Computed values

Task: estimate the LDA result for cubic Ag3RbCl4 in Pm-3m, cubic (remark: doubtful: the cell and its end members may not have kept one structure).
Answer: energy of mixing from RbCl and AgCl in the Fm-3m structure 149.1 meV/atom